DFT results

formula, case, method, lattice thermal conductivity [W/(m K)], isotopically pure lattice thermal conductivity [W/(m K)], lattice thermal conductivity in 100 nm grains [W/(m K)], lattice thermal diffusivity [mm²/s], isochoric heat capacity [MJ/(m³ K)]
itsiite (Ba2CaSi4B2O14), at a temperature of 300 K, r2SCAN meta-GGA, 2.0, 2.0, 1.7, 1.0, 1.94